Simulation summary

* Ag2InAlS2Se2 [No. 5]: PBEsol unit cell volume 381.1 Å³, number of formula units Z 2
* Zr3NbZn2 intermetallic [No. 123]: r2SCAN unit-cell volume (Z = 1) 114.8 Å³
* monoclinic HfO2 [P21/c]: PET-OMAD-S (machine-learned potential) conventional cell volume (Z = 4) 135.9 Å³
* Ni2AuIn3 intermetallic [No. 65]: PET-OMat-S (machine-learned potential) volume of the conventional unit cell (Z = 2) 231.4 Å³
* potassium barium manganese silicide (K5Ba2MnSi2) [No. 38]: r2SCAN cell volume 2067 Å³, number of atoms in the cell 40
* TiV6Mo3 intermetallic [No. 11]: r2SCAN cell volume V 286.2 Å³, number of atoms in the cell 20
* platinum bismuth selenide (PtBiSe) [No. 31]: PET-MAD-S 1.6 (machine-learned potential) volume of the conventional unit cell 144.3 Å³, number of formula units Z 2, volume per atom 24.04 Å³
* K10Au2As3P [No. 156]: revPBE unit cell volume 587.1 Å³, number of formula units Z 1, volume per atom 36.70 Å³
* copper gallium aluminum telluride (Cu2GaAlTe4) [No. 82]: r2SCAN conventional cell volume 437.9 Å³, number of formula units Z 2
* barium lutetium oxide (BaLu2O4) [No. 227]: r2SCAN+D3(BJ)-ATM cell volume V (Z = 8) 931.7 Å³, volume per atom 16.64 Å³
* Sr3SiO5 [I4/mcm]: r2SCAN+D3(BJ) volume of the conventional unit cell 503.1 Å³, number of formula units Z 4, volume per atom 13.98 Å³
* Mo4As7P [No. 156]: r2SCAN volume of the unit cell 224.2 Å³, number of formula units Z 1
* BeZnI3Br [P1]: SevenNet-l3i5+D3(BJ) (machine-learned potential) unit-cell volume 194.9 Å³, number of atoms in the cell 6
* Zr4ZnAg3In4 intermetallic [No. 44]: PBEsol unit cell volume 472.1 Å³, number of formula units Z 2, volume per atom 19.67 Å³
* Ag3ScSb3Se8 [No. 166]: r2SCAN volume of the unit cell (hexagonal axes) 1098 Å³, number of formula units Z 3
* barium calcium magnesium phosphide (BaCaMgP2) [No. 36]: r2SCAN+rVV10 unit-cell volume 524.0 Å³, number of formula units Z 4
* In3AlNAs3 [No. 8]: PBEsol volume of the conventional unit cell 363.0 Å³, number of atoms in the cell 16, volume per atom 22.69 Å³
* molybdenum platinum germanide (MoPt2Ge3) [No. 26]: PBEsol cell volume (Z = 2) 188.3 Å³
* CsCl-type LaTl: r2SCAN unit cell volume 62.77 Å³, number of atoms in the cell 2
* SbNbH8 [Cmmm]: optB88-vdW unit-cell volume 205.1 Å³, number of formula units Z 2
* strontium hafnium sulfide (Sr2Hf2S7) [No. 12]: r2SCAN+rVV10 conventional cell volume 499.0 Å³, number of atoms in the cell 22
* Fe3Ni7 intermetallic [No. 12]: PET-OMat-S (machine-learned potential) unit cell volume 221.1 Å³, number of formula units Z 2
* nickel carbide (Ni3C) [No. 167]: PBEsol unit cell volume (hexagonal axes, 24 atoms) 227.5 Å³
* strontium iridium cobalt boride (SrIrCoB2) [No. 119]: MACE-MPA-0 (machine-learned potential) conventional cell volume (10 atoms) 154.2 Å³, volume per atom 15.42 Å³